First-principles data

- monoclinic La₂MnRhO₆ [#12]: r2SCAN+U shifted to the HSE06 gap calculated onset above band gap 0.37 eV, onset of direct absorption at 10 per μm 2.31 eV, direct absorption at 589 nm 5.1 per μm, efficiency of an ideal solar cell 0.5 μm thick by direct absorption 18.0 %
- triclinic C₁₀H₁₂O₄ [#2]: r2SCAN+rVV10 shifted to the HSE06 gap calculated onset above band gap 0.00 eV, onset of direct absorption at 10 per μm 2.54 eV, direct absorption at 589 nm 0.00 per μm, efficiency of an ideal solar cell 0.5 μm thick by direct absorption 12.6 %
- monoclinic Tl₂HgUS₄ [#10]: r2SCAN+rVV10 shifted to the HSE06 gap calculated onset above band gap 0.16 eV, onset of direct absorption at 10 per μm 1.98 eV, direct absorption at 589 nm 10 per μm, efficiency of an ideal solar cell 0.5 μm thick by direct absorption 29.3 %
- monoclinic CoPa₂S₆ [#14]: r2SCAN shifted to the HSE06 gap calculated onset above band gap 0.17 eV, onset of direct absorption at 10 per μm 1.43 eV, direct absorption at 589 nm 39 per μm, efficiency of an ideal solar cell 0.5 μm thick by direct absorption 27.0 %
- monoclinic Na₂NpVO₆ [#12]: r2SCAN shifted to the HSE06 gap calculated onset above band gap 0.10 eV, onset of direct absorption at 10 per μm 2.88 eV, direct absorption at 589 nm 0.00 per μm, efficiency of an ideal solar cell 0.5 μm thick by direct absorption 7.9 %
- trigonal ordered Hg₀.₂Cd₀.₈Se [#156]: r2SCAN+rVV10 shifted to the HSE06 gap calculated onset above band gap 0.03 eV, onset of direct absorption at 10 per μm 2.74 eV, direct absorption at 589 nm 7.2 per μm, efficiency of an ideal solar cell 0.5 μm thick by direct absorption 29.2 %
- orthorhombic Fr₂ZnGe [#63]: r2SCAN shifted to the HSE06 gap + SOC calculated onset above band gap 0.60 eV, onset of direct absorption at 10 per μm 1.28 eV, direct absorption at 589 nm 44 per μm, efficiency of an ideal solar cell 0.5 μm thick by direct absorption 6.5 %
- monoclinic V₂O₃F [#5]: r2SCAN+U shifted to the HSE06 gap calculated onset above band gap 0.00 eV, onset of direct absorption at 10 per μm 2.20 eV, direct absorption at 589 nm 3.3 per μm, efficiency of an ideal solar cell 0.5 μm thick by direct absorption 21.2 %
- orthorhombic Li₅ThP₃ [#63]: r2SCAN shifted to the HSE06 gap calculated onset above band gap 0.63 eV, direct absorption at 589 nm 11 per μm, efficiency of an ideal solar cell 0.5 μm thick by direct absorption 12.1 %
- monoclinic CsLaCuO₃ [#12]: r2SCAN shifted to the HSE06 gap calculated onset above band gap 0.30 eV, onset of direct absorption at 10 per μm 3.33 eV, direct absorption at 589 nm 0.00 per μm, efficiency of an ideal solar cell 0.5 μm thick by direct absorption 1.9 %
- CsCuNpS3 [Cmcm]: r2SCAN+rVV10 shifted to the HSE06 gap calculated onset above band gap 0.17 eV, onset of direct absorption at 10 per μm 2.45 eV, direct absorption at 589 nm 0.00 per μm, efficiency of an ideal solar cell 0.5 μm thick by direct absorption 16.8 %
- monoclinic K₂Ni₂CoO₆ [#12]: r2SCAN+U shifted to the HSE06 gap calculated onset above band gap 0.07 eV, onset of direct absorption at 10 per μm 2.77 eV, direct absorption at 589 nm 0.00 per μm, efficiency of an ideal solar cell 0.5 μm thick by direct absorption 16.7 %
- orthorhombic Ba₄Sb₂SiS₁₁ [#36]: r2SCAN+rVV10 shifted to the HSE06 gap calculated onset above band gap 0.23 eV, onset of direct absorption at 10 per μm 3.09 eV, direct absorption at 589 nm 0.00 per μm, efficiency of an ideal solar cell 0.5 μm thick by direct absorption 9.3 %
- trigonal BaUNpS₆ [#163]: r2SCAN+rVV10 shifted to the HSE06 gap calculated onset above band gap 0.09 eV, onset of direct absorption at 10 per μm 2.37 eV, direct absorption at 589 nm 0.00 per μm, efficiency of an ideal solar cell 0.5 μm thick by direct absorption 16.4 %
- monoclinic BiSbI₆ [#5]: r2SCAN shifted to the HSE06 gap + SOC calculated onset above band gap 0.00 eV, onset of direct absorption at 10 per μm 2.15 eV, direct absorption at 589 nm 8.0 per μm, efficiency of an ideal solar cell 0.5 μm thick by direct absorption 25.7 %
- TlTcHBr6 [P1]: r2SCAN+rVV10 shifted to the HSE06 gap calculated onset above band gap 0.09 eV, onset of direct absorption at 10 per μm 2.69 eV, direct absorption at 589 nm 0.00 per μm, efficiency of an ideal solar cell 0.5 μm thick by direct absorption 15.0 %